DFT results

r2SCAN+rVV10 gives Ca7Bi2S10 (R-3m) a density ρ of 3.75 g/cm3, an energy relative to competing phases of 14 meV atom⁻¹ and a cohesive energy per atom of 4.64 eV per atom.

r2SCAN+rVV10 gives RbK2As7 (P-1) a density ρ of 3.54 g/cm3 and a cohesive energy per atom of 2.85 eV per atom.

vdW-DF3-opt2 gives Ac2AsBr2 (P-3m1) a density ρ of 6.57 g/cm3, an energy relative to competing phases of 10 meV atom⁻¹ and a DOS at EF of 0.33 per eV per atom.

r2SCAN+rVV10 predicts that KAlF4 (P4/mbm) has a density ρ of 3.09 g/cm3, an energy relative to competing phases of -2 meV atom⁻¹ and a cohesive energy per atom of 5.06 eV per atom.

r2SCAN+rVV10 predicts that Zn2Fe(CN)6 (P-31m) has a density ρ of 3.03 g/cm3, an energy relative to competing phases of 245 meV atom⁻¹ and a cohesive energy per atom of 5.42 eV per atom. Experimentally, Zn2Fe(CN)6 (phase not stated) has a density of 1.85 g/cm³ (powder, 298 K).

DFT (r2SCAN) predicts that BaAsH (Cmcm) has a density ρ of 5.01 g/cm3, an energy relative to competing phases of 35 meV atom⁻¹, a cohesive energy per atom of 3.25 eV per atom and a DOS at EF of 0.20 per eV per atom.

r2SCAN+U gives KCrI2F2 (P-62m) a density ρ of 3.99 g/cm3 and an energy relative to competing phases of 67 meV atom⁻¹.

DFT (PBE) predicts that LiReO4 (F-43m) has a density ρ of 2.75 g/cm3, an energy relative to competing phases of -193 meV atom⁻¹ and a cohesive energy per atom of 5.59 eV per atom. Experimentally, LiReO4 (phase not stated) has a density of 4.61 g/cm³.